Pb₂NiF₆ (P3̄m1, trigonal), lattice fixed to that of Ba₂NiF₆ by HSE06 → net magnetic moment μ 0.22 μ_B/atom
Rb₂Ti₂C₉S₄ (P3̄m1, trigonal), double counting: fixed, bands: r2scan, kelvin: 600 by r²SCAN+DMFT at 600 K with a fixed double counting → magnetic-ion share of the DMFT DOS at the gap edge where that share is smaller (0 if gapless or if a wide band sets the gap) 0.00 %
TiBiS₂ (P6̄m2, hexagonal), [112̄0], [0001] shear strain component = +1.8% by WC → calculated energy band gap 0.00 eV
L12 ScAl3 (Pm-3m), (111) surface by r2SCAN → specific surface energy 1.35 J/m²
Ag2CdGeTe4 (I-42m) by r2SCAN → mass per unit volume 5.86 g/cm³, energy relative to the most stable decomposition products 1 meV/atom, cohesive energy (E_coh) 2.68 eV/atom
CsRb3Cr2O8 (P-3m1) by r2SCAN → energy above the ground-state hull 54 meV/atom, cohesive energy (E_coh) 4.43 eV/atom, mass per unit volume 3.52 g/cm³
Cs4InCl5 (I4) by r²SCAN+rVV10 shifted to the HSE06 gap → photon energy at which the direct absorption coefficient reaches 1 μm⁻¹ 4.43 eV, calculated absorption edge offset above E_g 0.04 eV, photon energy at which the direct absorption coefficient reaches 10 μm⁻¹ 4.43 eV, α at 589 nm (direct transitions only) 0.00 per μm, ideal PCE at 0.5 μm absorber thickness (direct transitions only) 0.0 %
orthorhombic yttrium orthocobaltite, vanadium dopant on a Co site by HSE06 (remark: further charges may be stable) → charge-state transition level (+2/0) referenced to the VBM 1.48 eV, charge-state transition level (+2/0) under the CBM 1.69 eV, charge-state transition level (0/-1) referenced to the VBM 2.56 eV, charge-state transition level (0/-1) under the CBM 0.61 eV
Am₂TaVO₆ (P2₁/c, monoclinic) by r²SCAN+U → abs(C_Q) for V 0.567 MHz, V NQR frequency ν_NQR (highest line) 0.110 MHz
ScMgSn₂ (P4/mmm, tetragonal) by r2SCAN → real part of the dielectric function at 633 nm -10, imaginary relative permittivity (2nk) at 633 nm 18
TaPt₃ (P6₃/mmc, hexagonal) by r2SCAN → mean imaginary part of the interband dielectric function from 800 to 2500 nm 26
sodium monouranate (P2/m, monoclinic) by r²SCAN+rVV10 → calculated energy band gap 0.92 eV